First-principles data

MACE-MPA-0+D3(BJ) (machine-learned potential) run on GaAgS2 [#166], +1.5% shear strain between [11-20] and [1-100] finished: E(ε) − E(0) = 0.396 meV atom⁻¹, shear stress σs = 0.425 GPa
r²SCAN+D4 run on MgCu2In2S5 [Cm], +4.5% biaxial strain in the (010) plane, other dimensions held finished: E(ε) − E(0) = 39.64 meV atom⁻¹, mean in-plane normal stress in the tension-positive convention = 5.963 GPa
GGA-PBEsol run on In2HgSrGe [#107], -0.8% biaxial strain in the (110) plane finished: E(ε) − E(0) = 0.499 meV atom⁻¹, mean in-plane normal stress in the tension-positive convention = -0.445 GPa
PET-MAD-S 1.6 (machine-learned potential) run on alpha-BeO, +4.5% shear strain between [1-100] and [11-20] finished: E(ε) − E(0) = 7.050 meV atom⁻¹, shear stress σs = 7.343 GPa
r²SCAN+rVV10 run on WSe2 [#187], +1.5% biaxial strain in the (0001) plane finished: E(ε) − E(0) = 6.723 meV atom⁻¹, mean in-plane normal stress in the tension-positive convention = 3.336 GPa
PET-OMat-S (machine-learned potential) run on Sn2Ge7Si3 [#156], +3% shear strain between [1-100] and [11-20] finished: E(ε) − E(0) = 2.426 meV atom⁻¹, shear stress σs = 1.072 GPa
r²SCAN run on LaZnAl [P63mc], +3.38% shear strain between [11-20] and [1-100] finished: E(ε) − E(0) = 3.829 meV atom⁻¹, shear stress σs = 1.447 GPa
LDA run on tellurantimony (Sb2Te3), +2.4% shear strain between [1-100] and [11-20] finished: E(ε) − E(0) = 1.698 meV atom⁻¹, shear stress σs = 0.743 GPa